{"compound": "Li3AgTa2Nb2O12", "space_group": "Pn-3", "method": "HSE", "unit-cell volume (40 atoms) [Å³]": 433.6}
{"compound": "tetragonal indium(III) sulfide", "method": "HSE", "unit-cell volume (Z = 16) [Å³]": 1921}
{"compound": "Ca4PCl5", "space_group": "C2/m", "method": "GGA-PBEsol", "unit-cell volume (Z = 2) [Å³]": 535.0}
{"compound": "MnPtSe2", "space_group": "P-3m1", "method": "SevenNet-0 (machine-learned potential)", "unit-cell volume (Z = 1) [Å³]": 77.79, "volume per atom [Å³]": 19.45}
{"compound": "Ru2Rh6Pt", "space_group": "C2/m", "method": "r²SCAN", "unit-cell volume (Z = 2) [Å³]": 248.9, "volume per atom [Å³]": 13.83}
{"compound": "BiInGa2O6", "space_group": "P-3m1", "method": "MACE-MPA-0 (machine-learned potential)", "unit-cell volume [Å³]": 128.7, "number of formula units Z": 1, "volume per atom [Å³]": 12.87}
{"compound": "Zr4PtAu3", "space_group": "Cm", "method": "r²SCAN", "unit-cell volume [Å³]": 321.6, "number of formula units Z": 2, "volume per atom [Å³]": 20.10}
{"compound": "Sr4MgO5", "space_group": "I4/mmm", "method": "GGA-PBEsol", "unit-cell volume (Z = 2) [Å³]": 314.6, "volume per atom [Å³]": 15.73}